1. F12Na6Rh (P-1, #2): r²SCAN electron mass (at 4° from [101]) 10 m_e